Simulation summary

lithium indium telluride (No. 122), temperature: 300 by HSE06+D3 → lattice contribution to the thermal conductivity at 300 K, maximum over all directions (Boltzmann transport, HSE06) 4.50 W/mK, average lattice thermal conductivity without isotope scattering at 300 K from the Boltzmann transport equation using HSE06 3.97 W/mK, Γ_4ph/Γ_total of heat-carrying modes (300 K, BTE, HSE06) 24.6 %, Λ at κ_cum/κL = 0.5 (HSE06 phonon BTE, 300 K) 84.7 nm, a-axis lattice thermal conductivity at 300 K (BTE, HSE06) 3.62 W/mK, lattice thermal conductivity along the b axis at 300 K from the Boltzmann transport equation with HSE06 3.62 W/mK
SnErLi (No. 186) by r²SCAN → volume-normalised absorption cross-section of a small spherical particle in water over 400–700 nm 18 μm²/μm³, volume-normalised absorption cross-section of a small spherical particle in water over 700–1350 nm 3.8 μm²/μm³